{"formula": "K₂HgF₅", "sg": "C2/c, no. 15", "xc": "r2SCAN", "E above hull [meV atom⁻¹]": 0.0, "atomisation energy per atom [eV atom⁻¹]": 3.01, "volumetric mass density [g cm⁻³]": 4.19, "formation energy per atom including spin-orbit coupling [eV atom⁻¹]": -2.197}
{"formula": "Cs2ScPu3O12", "sg": "R-3m", "xc": "r2SCAN", "E above hull [meV atom⁻¹]": 48, "atomisation energy per atom [eV atom⁻¹]": 5.43, "volumetric mass density [g cm⁻³]": 6.38, "formation energy per atom including spin-orbit coupling [eV atom⁻¹]": -2.786}
{"formula": "Rb₃KU₂Te₆", "sg": "C2/m, no. 12", "xc": "r2SCAN+rVV10", "E above hull [meV atom⁻¹]": 17, "atomisation energy per atom [eV atom⁻¹]": 3.74, "volumetric mass density [g cm⁻³]": 5.35}
{"formula": "C₈H₇BrClNO", "sg": "P2₁/c, no. 14", "xc": "r2SCAN+rVV10", "E above hull [meV atom⁻¹]": 274, "atomisation energy per atom [eV atom⁻¹]": 4.83, "volumetric mass density [g cm⁻³]": 1.93}
{"formula": "Ca₃Mg₂Cu₂As₄", "sg": "P3̄m1, no. 164", "xc": "r2SCAN", "E above hull [meV atom⁻¹]": 10, "atomisation energy per atom [eV atom⁻¹]": 3.65, "volumetric mass density [g cm⁻³]": 4.23}
{"formula": "CuZnP₂O₇", "sg": "P1̄, no. 2", "xc": "r2SCAN+U", "E above hull [meV atom⁻¹]": 10, "volumetric mass density [g cm⁻³]": 4.10}
{"formula": "FeF3", "sg": "C2/m", "xc": "r2SCAN+U+rVV10", "E above hull [meV atom⁻¹]": 120, "volumetric mass density [g cm⁻³]": 3.55, "experimental value": "FeF3 (R-3c): density = 3.52 g/cm³ (293 K)"}
{"formula": "PtTe₂S₆", "sg": "C2/m, no. 12", "xc": "r2SCAN+rVV10", "E above hull [meV atom⁻¹]": 68, "atomisation energy per atom [eV atom⁻¹]": 3.37, "volumetric mass density [g cm⁻³]": 4.96, "formation energy per atom including spin-orbit coupling [eV atom⁻¹]": -0.073}
{"formula": "K₅TlBr₆", "sg": "C2/m, no. 12", "xc": "r2SCAN+rVV10", "E above hull [meV atom⁻¹]": 5, "atomisation energy per atom [eV atom⁻¹]": 3.12, "volumetric mass density [g cm⁻³]": 3.46, "formation energy per atom including spin-orbit coupling [eV atom⁻¹]": -1.787}
{"formula": "Bi2AlS4Cl", "sg": "C2/m", "xc": "r2SCAN+rVV10", "E above hull [meV atom⁻¹]": 11, "atomisation energy per atom [eV atom⁻¹]": 3.65, "volumetric mass density [g cm⁻³]": 5.66, "formation energy per atom including spin-orbit coupling [eV atom⁻¹]": -0.766}
{"formula": "K3Ca2PaS6", "sg": "C2/m", "xc": "r2SCAN+rVV10", "E above hull [meV atom⁻¹]": 0.0, "atomisation energy per atom [eV atom⁻¹]": 4.73, "volumetric mass density [g cm⁻³]": 3.29, "formation energy per atom including spin-orbit coupling [eV atom⁻¹]": -2.028}
{"formula": "BaUP₂S₈", "sg": "P4₂/mbc, no. 135", "xc": "r2SCAN+rVV10", "E above hull [meV atom⁻¹]": 0.0, "atomisation energy per atom [eV atom⁻¹]": 4.46, "volumetric mass density [g cm⁻³]": 3.78, "formation energy per atom including spin-orbit coupling [eV atom⁻¹]": -1.130}
{"formula": "SnGeSe₂", "sg": "R3m, no. 160", "xc": "r2SCAN+rVV10", "E above hull [meV atom⁻¹]": 84, "atomisation energy per atom [eV atom⁻¹]": 3.51, "volumetric mass density [g cm⁻³]": 5.46, "formation energy per atom including spin-orbit coupling [eV atom⁻¹]": -0.272}
{"formula": "Cu(AsF₆)F", "sg": "Imma, no. 74", "xc": "r2SCAN", "E above hull [meV atom⁻¹]": 0.0, "atomisation energy per atom [eV atom⁻¹]": 3.56, "volumetric mass density [g cm⁻³]": 3.58}
{"formula": "MgZnGe₂O₆", "sg": "C2/c, no. 15", "xc": "r2SCAN", "E above hull [meV atom⁻¹]": 20, "atomisation energy per atom [eV atom⁻¹]": 4.85, "volumetric mass density [g cm⁻³]": 4.97}
{"formula": "BaFe₂Nb₄O₁₄", "sg": "P1̄, no. 2", "xc": "r2SCAN+U", "E above hull [meV atom⁻¹]": 147, "volumetric mass density [g cm⁻³]": 3.95}
{"formula": "C₂₆H₂₀MnN₁₀O₄S₂", "sg": "P1̄, no. 2", "xc": "r2SCAN+rVV10", "E above hull [meV atom⁻¹]": 257, "atomisation energy per atom [eV atom⁻¹]": 5.12, "volumetric mass density [g cm⁻³]": 1.63}
{"formula": "CaAgAlF₆", "sg": "P3̄1c, no. 163", "xc": "r2SCAN", "E above hull [meV atom⁻¹]": 61, "atomisation energy per atom [eV atom⁻¹]": 4.88, "volumetric mass density [g cm⁻³]": 3.84}
{"formula": "Ba9Sc2Si6O24", "sg": "R-3", "xc": "r2SCAN", "E above hull [meV atom⁻¹]": 0.0, "atomisation energy per atom [eV atom⁻¹]": 6.32, "volumetric mass density [g cm⁻³]": 5.03}
{"formula": "RaGa₂SiS₆", "sg": "P1, no. 1", "xc": "r2SCAN", "E above hull [meV atom⁻¹]": 0.0, "atomisation energy per atom [eV atom⁻¹]": 4.18, "volumetric mass density [g cm⁻³]": 4.09, "formation energy per atom including spin-orbit coupling [eV atom⁻¹]": -1.223}
{"formula": "Cs2Li2SnBr6", "sg": "C2/m", "xc": "r2SCAN+rVV10", "E above hull [meV atom⁻¹]": 66, "atomisation energy per atom [eV atom⁻¹]": 3.12, "volumetric mass density [g cm⁻³]": 3.73, "formation energy per atom including spin-orbit coupling [eV atom⁻¹]": -1.551}
{"formula": "K₂Hg(SO₄)₂", "sg": "R3̄m, no. 166", "xc": "r2SCAN", "E above hull [meV atom⁻¹]": 0.0, "atomisation energy per atom [eV atom⁻¹]": 4.00, "volumetric mass density [g cm⁻³]": 4.56, "formation energy per atom including spin-orbit coupling [eV atom⁻¹]": -1.629}
{"formula": "hexagonal La(OH)₃", "xc": "r2SCAN", "E above hull [meV atom⁻¹]": 0.0, "atomisation energy per atom [eV atom⁻¹]": 4.87, "volumetric mass density [g cm⁻³]": 4.42, "experimental value": "density = 4.45 g/cm³ (hexagonal)"}
{"formula": "NaPtI₄", "sg": "C2/m, no. 12", "xc": "r2SCAN+rVV10", "E above hull [meV atom⁻¹]": 85, "atomisation energy per atom [eV atom⁻¹]": 2.71, "volumetric mass density [g cm⁻³]": 6.02, "formation energy per atom including spin-orbit coupling [eV atom⁻¹]": -0.505}